Compound; Space group; Method; Result
AlPtZr; P-62m; CHGNet 0.3.0 (machine-learned potential); "unit-cell volume 161.9 Å³; number of formula units Z 3"
AcMn2P2; I4/mmm; r2SCAN; "unit-cell volume 196.4 Å³; number of formula units Z 2"
FeO6SbSr2; C2/m; r2SCAN+U; conventional cell volume (Z = 2) 249.6 Å³
Ni3Ru4; C2/m; r2SCAN+rVV10; "cell volume 170.5 Å³; number of formula units Z 2"
GaMo; Cmcm; HSE06; "unit cell volume 119.5 Å³; number of formula units Z 4; volume per atom 14.94 Å³"
AlGa2N2P; Imm2; LDA; volume of the conventional unit cell (Z = 2) 163.5 Å³
NbReSi4; C2/m; PET-OMat-S (machine-learned potential); "conventional cell volume 166.9 Å³; number of formula units Z 2"
SSc4Se3; Pm-3m; LDA; "unit-cell volume 147.7 Å³; number of atoms in the cell 8; volume per atom 18.46 Å³"
Br5ClCs2Rh; I4mm; r2SCAN; conventional cell volume (18 atoms) 604.9 Å³
MnRhRuSi; F-43m; PET-OMat-S (machine-learned potential); "unit cell volume 210.2 Å³; number of atoms in the cell 16"
Ba2Cu5F36K2Ti5; P-1; r2SCAN+U; volume of the unit cell (Z = 1) 861.0 Å³
high quartz (silica); -; Vashishta (force field); cell volume V (Z = 3) 120.0 Å³